Compound	Space group	Functional	Index of refraction at 589 nm for light polarized perpendicular to the c-axis	Index of refraction for c-polarized light (589 nm)
C2CuKO6	R-3	r²SCAN shifted to the HSE06 gap	4.78	2.63